Simulation summary

formula, space group, method, result
CuW, No. 123, r2SCAN, cell volume (2 atoms) 27.47 Å³
Al₃YIn₂N₆, No. 8, PET-MAD-S 1.6+D3(BJ) (machine-learned potential), unit cell volume (24 atoms) 313.0 Å³
OI-hafnia, -, MACE-MPA-0 (machine-learned potential), cell volume V (Z = 8) 281.8 Å³
Au₃PtMgLi₃, No. 166, r2SCAN, cell volume (hexagonal axes) 360.0 Å³; number of atoms in the cell 24
Ba4TiIr2O12, P63mc, r2SCAN, unit-cell volume 527.4 Å³; number of formula units Z 2
Sn₄CuMnSc₂, No. 38, SevenNet-l3i5 (machine-learned potential), unit-cell volume 335.5 Å³; number of formula units Z 2
Pb₂SrSe₃, No. 12, r2SCAN, cell volume 361.1 Å³; number of atoms in the cell 12
ordered In₀.₇₅Ga₀.₂₅As, No. 8, r2SCAN, unit cell volume 431.2 Å³; number of atoms in the cell 16